DFT results

Task: estimate the r2SCAN result for SnGa$_5$Zn [P4/mmm].
Answer: unscreened plasma energy of free electrons 8.94 eV, least unscreened plasma energy over polarisations 8.74 eV, lowest plasmon 13.63 eV, plasmonic quality −ε1/ε2 at 633 nm 2.1, sunlight absorbed by an opaque piece 12 % and daylight through a 10 nm film 10 %

Q: What does r2SCAN+rVV10 with HSE06 band edges give for PtS$_2$/PtSe$_2$ bilayer (remark: this method failed a lab check: barrier for holes)?
A: The hole barrier from the lower sheet into the upper is 0.989 eV.

Q: What does HSE06 give for Ti$_3$Zr$_2$C$_5$ [Immm]?
A: The calculated band gap is 0.00 eV.

Task: estimate the r2SCAN result for ReSrO$_4$ [I4$_1$/a].
Answer: largest atomic moment 0.32 μB, magnetisation 0.00 T and lead of parallel spins over the best other order -3 meV per magnetic atom